AlKS2 (I4/mcm, No. 140) was studied in r2SCAN+rVV10, where its computed band gap equals 4.6 eV. Within PBE, Fe2CoRh (Fm-3m) is found to have a cell volume per atom of 13 Å^3/atom. U5CS3 (P63/mcm, No. 193) was studied in r²SCAN, where its density equals 12.36 g/cm³, its decomposition energy (negative if stable) equals 240 meV/atom, its crystal binding energy relative to isolated atoms equals 5.86 eV atom⁻¹ and its N(EF) equals 0.95 per eV per atom. Within r²SCAN, Ti2FeKO6 (Immm, No. 71) is found to have a maximum on-site magnetic moment of 3.77 μ_B, a magnetisation μ0M of 0.00 T and a ferromagnetic stabilization energy relative to the lowest competing magnetic order of -110 meV per magnetic atom. PtMnO2 (C2/m, No. 12) was studied in r²SCAN, where its computed band gap equals 0.0 eV. Au4Cu3MnCs (Cm, No. 8) was studied in r²SCAN, where its cell volume per atom equals 21 Å^3/atom. dihafnium silicide (Hf2Si) (I4/mcm, No. 140) was studied in r²SCAN, where its cell volume per atom equals 19 Å^3/atom. Within mBJ, VLuS4 (I41/amd, No. 141) is found to have a computed minimum vertical band gap of 1.158 eV. Within r²SCAN, Na2SiAs2 (Ibam, No. 72) is found to have a high-frequency relative permittivity of 7.02. ZrAlMgN3 (R3m, No. 160) was studied in r²SCAN, where its E_f equals -1.5 eV atom⁻¹. Within r²SCAN, BePt6Li (R-3, No. 148) is found to have a bulk elastic modulus of 191 GPa. sodium pyrosilicate (Na6Si2O7) (P-1, No. 2) was studied in r²SCAN, where its density equals 2.73 g/cm³, its decomposition energy (negative if stable) equals 7 meV/atom and its crystal binding energy relative to isolated atoms equals 4.76 eV atom⁻¹.